First-principles data

## lanthanum platinum iodide LaPtI (space group P3̄m1), biaxially strained by +0.75% in the (0001) plane
MACE-MPA-0+D3(BJ) (machine-learned potential) results
lowest optical phonon at the zone centre (negative if imaginary): 36.74 cm⁻¹

## chalcopyrite BeGeN₂, biaxially strained by +0.8% in the (100) plane
r2SCAN results
lowest optical phonon at the zone centre (negative if imaginary): 265.1 cm⁻¹
mean lattice thermal conductivity at 300 K: 70.67 W/(m K)
lattice thermal conductivity across the c axis at 300 K: 66.22 W/(m K)
lattice thermal conductivity along the c axis at 300 K: 79.59 W/(m K)
mean lattice thermal conductivity at 300 K with a single isotope of each element: 84.65 W/(m K)

## Ba2MgF6 (space group I4/mmm)
r2SCAN results
lowest optical phonon at the zone centre (negative if imaginary): 81.22 cm⁻¹
mean electronic relative permittivity: 2.402
long-wavelength refractive index (mean over directions): 1.550
birefringence (extraordinary less ordinary index): -0.010

## TiZr₂S₃Se₃ (space group R3)
rVV10 results
lowest optical phonon at the zone centre (negative if imaginary): 61.70 cm⁻¹